Compound	Space group	Method	Total magnetic moment per atom [μB/atom]
SnCo$_{7}$	#225	DFT-LDA	1.10
Cr$_{3}$Rb$_{2}$CsSe$_{6}$	#8	mBEEF	0.75
Ti2FeCoAl8	I4/mmm	r²SCAN	0.08
WHfC$_{2}$	#194	r²SCAN	0.00
BaGe$_{2}$ (barium digermanide)	#62	HSEsol	0.00
AlGe$_{8}$Sb	#44	r²SCAN+rVV10	0.00
PtPdNi$_{4}$	#216	r²SCAN	0.55
Mn$_{12}$Sc	#119	r²SCAN	0.00